{"compound": "Bi₂CoO₈Pt", "space_group": "Cmmm, orthorhombic", "method": "r2SCAN+U", "E_hull [meV per atom]": 84, "density of states at the Fermi energy [per eV per atom]": 0.04, "γ_band [mJ/(mol K²)]": 1.1, "mass density [g/cc]": 9.06, "heat of formation with spin-orbit effects included [eV atom⁻¹]": -0.916}
{"compound": "Ba₃Co₄Cu₄O₂₄Sr₅", "space_group": "Cm, monoclinic", "method": "r2SCAN+U", "E_hull [meV per atom]": 138, "density of states at the Fermi energy [per eV per atom]": 0.40, "γ_band [mJ/(mol K²)]": 37.6, "mass density [g/cc]": 6.08}
{"compound": "Ga₄Np", "space_group": "Imma, orthorhombic", "method": "DFT (r2SCAN)", "E_hull [meV per atom]": 6, "E_coh per atom [eV atom⁻¹]": 3.53, "density of states at the Fermi energy [per eV per atom]": 0.28, "γ_band [mJ/(mol K²)]": 3.25, "mass density [g/cc]": 9.05, "heat of formation with spin-orbit effects included [eV atom⁻¹]": -0.361}
{"compound": "LaRuZn", "space_group": "P6̄2m, hexagonal", "method": "DFT (r2SCAN)", "E_hull [meV per atom]": 92, "E_coh per atom [eV atom⁻¹]": 4.15, "density of states at the Fermi energy [per eV per atom]": 0.62, "γ_band [mJ/(mol K²)]": 4.41, "mass density [g/cc]": 8.45}
{"compound": "Au8Sn2Si", "space_group": "C2/m", "method": "DFT (r2SCAN)", "E_hull [meV per atom]": 46, "E_coh per atom [eV atom⁻¹]": 3.52, "density of states at the Fermi energy [per eV per atom]": 0.33, "γ_band [mJ/(mol K²)]": 8.5, "mass density [g/cc]": 14.34, "heat of formation with spin-orbit effects included [eV atom⁻¹]": -0.011}
{"compound": "In₄Mg₉", "space_group": "I4/m, tetragonal", "method": "DFT (r2SCAN)", "E_hull [meV per atom]": 21, "E_coh per atom [eV atom⁻¹]": 2.03, "density of states at the Fermi energy [per eV per atom]": 0.37, "γ_band [mJ/(mol K²)]": 11.2, "mass density [g/cc]": 3.86}
{"compound": "NdSnZn", "space_group": "P6₃/mmc, hexagonal", "method": "DFT (r2SCAN)", "remark": "4f levels left out", "E_hull [meV per atom]": 0.0, "density of states at the Fermi energy [per eV per atom]": 0.18, "γ_band [mJ/(mol K²)]": 1.26, "mass density [g/cc]": 7.33, "heat of formation with spin-orbit effects included [eV atom⁻¹]": -0.739}
{"compound": "Ge₃Ru₃Sc₂Zr", "space_group": "Amm2, orthorhombic", "method": "DFT (r2SCAN)", "E_hull [meV per atom]": 3, "E_coh per atom [eV atom⁻¹]": 5.77, "density of states at the Fermi energy [per eV per atom]": 0.38, "γ_band [mJ/(mol K²)]": 8.01, "mass density [g/cc]": 7.96}
{"compound": "B₂GeNb₄Sn", "space_group": "P6̄m2, hexagonal", "method": "DFT (r2SCAN)", "E_hull [meV per atom]": 102, "E_coh per atom [eV atom⁻¹]": 6.18, "density of states at the Fermi energy [per eV per atom]": 0.53, "γ_band [mJ/(mol K²)]": 9.92, "mass density [g/cc]": 7.74, "heat of formation with spin-orbit effects included [eV atom⁻¹]": -0.529}
{"compound": "Nb₅RhW₄", "space_group": "P4/mmm, tetragonal", "method": "DFT (r2SCAN)", "E_hull [meV per atom]": 54, "E_coh per atom [eV atom⁻¹]": 7.06, "density of states at the Fermi energy [per eV per atom]": 0.57, "γ_band [mJ/(mol K²)]": 13.3, "mass density [g/cc]": 12.96, "heat of formation with spin-orbit effects included [eV atom⁻¹]": -0.097}
{"compound": "Pd₃Si₂Sr", "space_group": "P6/mmm, hexagonal", "method": "DFT (r2SCAN)", "E_hull [meV per atom]": 55, "E_coh per atom [eV atom⁻¹]": 4.63, "density of states at the Fermi energy [per eV per atom]": 0.50, "γ_band [mJ/(mol K²)]": 7.02, "mass density [g/cc]": 7.21}
{"compound": "Ca₂In₂Y", "space_group": "Pnma, orthorhombic", "method": "DFT (r2SCAN)", "E_hull [meV per atom]": 42, "E_coh per atom [eV atom⁻¹]": 3.12, "density of states at the Fermi energy [per eV per atom]": 0.55, "γ_band [mJ/(mol K²)]": 6.50, "mass density [g/cc]": 4.55}